Calculated properties

Calculations on zircon-type cerium(III) vanadate with MS2 yield a conventional cell volume of 350.2 Å³ and a number of formula units Z of 4.